* CsCl-type RhIn in No. 221: r2SCAN meta-GGA mean Bader charge (Rh) -0.69 e, mean Bader charge (In) 0.69 e
* Ba10LaBi9O30 in P-1: r2SCAN meta-GGA field gradient Vzz (La) -3.64 ×10²¹ V/m², field gradient's asymmetry (La) 0.68, quadrupole coupling size (La) 18.2 MHz, highest NQR line (La) 3.70 MHz
* monoclinic CaBiAuSe3 in No. 11: HSE06 hybrid DFT theoretical band gap 0.0 eV
* trigonal Hf6ON2 in No. 162: r2SCAN meta-GGA shear modulus 110 GPa, Young's modulus 277 GPa, Poisson ratio 0.26, density 13.5 g/cm³, hydrostatic bulk modulus 189 GPa, universal anisotropy index 0.06
* orthorhombic CsNaBi3 in No. 69: r2SCAN meta-GGA volume 43 Å³ per atom
* Ni4SnSb in P4mm, +3% shear strain between [001] and [110]: HSE06 hybrid DFT theoretical band gap 0.0 eV
* alpha-LiErO2(103) surface, top layer Er, then O: r2SCAN meta-GGA surface energy 1.2 J/m²
* triclinic TlRu(HF2)F4 in No. 1: r2SCAN meta-GGA hole mass (at 13° from the normal to the ab plane) 9.2 m_e
* tetragonal Sc2HfPd in No. 123, same cell size and shape as Sc2HfCu: DFT-LDA density of states within about 0.2 eV of the Fermi level 1.259 states/eV per atom, mean Fermi velocity 2.576 10⁵ m/s
* monoclinic CaGe3Te4 in No. 6: DFT (PBEsol) lowest optical phonon at the zone centre (negative if imaginary) 25.24 cm⁻¹, onset of strong absorption (10 per μm) 0.841 eV, reflectance at 589 nm 61.76 %, refractive index at 589 nm 3.863, extinction coefficient at 589 nm 4.093, refractive index at 193 nm 1.248
* orthorhombic WPt in No. 51: r2SCAN+rVV10 formation energy -0.3 eV per atom
* tetragonal KBa4Sb3O in No. 140, temperature: 600 K: r2SCAN+rVV10 frequency below which heat is carried (50%) 27 cm-1, frequency below which heat is carried (90%) 90 cm-1
* tetragonal Zr2Ti2Mn3Rh in No. 123, 4/4 superlattice: r2SCAN meta-GGA (remark: doubtful) density of states within about 0.4 eV of the Fermi level 0.849 states/eV per atom, spin polarisation near the Fermi level -31.79 %, largest spin moment on one atom 3.541 μB
* monoclinic Li2BaGeSe2S2 in No. 5: r2SCAN meta-GGA hole mass (at 6° from the normal to the ab plane) 0.72 m_e, hole mass (along b) 0.82 m_e, hole mass (at 6° from a) 2.0 m_e
* tetragonal YNi2Ge2 in No. 139: r2SCAN meta-GGA rms displacement along one axis at 0 K (Y) 0.039 Å, rms displacement along one axis at 0 K (Ni) 0.046 Å, rms displacement along one axis at 0 K (Ge) 0.040 Å
* monoclinic Np(PO4)F in No. 14: r2SCAN meta-GGA electron density of states mass 12 m_e, effective density of conduction states at 300 K 1.1e+21 per cm³, distance to the next conduction band of its spin 0.00 eV, hole mass 28 m_e, hole density of states mass 14 m_e, effective density of valence states at 300 K 1.3e+21 per cm³
* rhombohedral AuScS2 in No. 166: SG4 (remark: doubtful) mean electron effective mass 0.38 electron masses
* ZrW4O12 in P21/c, (100) surface: r2SCAN+rVV10 surface energy 1.1 J/m²
* tetragonal YRu4Sn6 in No. 121: r2SCAN meta-GGA highest phonon frequency 274 cm-1, mean phonon frequency 146 cm-1, Debye temperature of the mean phonon frequency 280 K, widest phonon gap 0 cm-1, zero point energy 27.1 meV/atom, isochoric specific heat at 298 K 0.217 J/(g K)
* CeYO2Br2 in P4mm: r2SCAN+rVV10 electron mass (in the ab plane) 1.7 m_e
* CuTa2O6 in Immm: r2SCAN meta-GGA gap slope with pressure 0.5 meV/GPa, theoretical gap slope with log volume -0.09 eV, theoretical least direct gap slope with log volume 0.12 eV, log moment slope with log volume 0.17, hydrostatic bulk modulus 204 GPa
* trigonal LaMnSbO6 in No. 149: r2SCAN+U rms displacement at 298 K (O, c) 0.088 Å, rms displacement at 298 K (O, perpendicular to c) 0.083 Å
* monoclinic AlSn3C3N in No. 6: DFT (PBEsol) volume 15 Å³ per atom
* monoclinic AsSeI in No. 11: r2SCAN+D3(BJ) lowest optical phonon at the zone centre (negative if imaginary) 41.28 cm⁻¹
* Sm2Ti2O5S2 in I4/mmm: HSE06 hybrid DFT (remark: 4f levels left out) theoretical least direct gap 1.97 eV [experimental value: band gap 2.0 eV (approximate value)]
* Ba3Sb2P in P-62m: r2SCAN and r2SCAN+rVV10 refractive indices for light polarised (across c) 2.588, refractive indices for light polarised (along c) 3.386
* amorphous Y0.63Sc0.21Zr0.09Hf0.07O1.58: r2SCAN+rVV10 (remark: a learned potential made the glass) harmonic heat capacity (500 K) 0.527 J/(g K), harmonic heat capacity (600 K) 0.541 J/(g K)
* Ba2Ag2In in P4/mbm: r2SCAN meta-GGA field gradient Vzz (Ba) -3.80 ×10²¹ V/m², field gradient's asymmetry (Ba) 0.99, quadrupole coupling size (Ba) 21.7 MHz, highest NQR line (Ba) 12.5 MHz, field gradient Vzz (Ag) 10.3 ×10²¹ V/m², field gradient's asymmetry (Ag) 0.28
* trigonal Cs2LiCrI6 in No. 164: r2SCAN+U+rVV10 formation energy -1.2 eV per atom
* tetragonal AuSn5As4 in No. 139: r2SCAN meta-GGA net magnetic moment 0.0 μB per atom
* rhombohedral NaDyS2(10-17) surface in No. 166: r2SCAN+rVV10 surface energy 0.7 J/m²
* orthorhombic InPO4 in No. 62: r2SCAN meta-GGA isochoric specific heat at 298 K 0.471 J/(g K)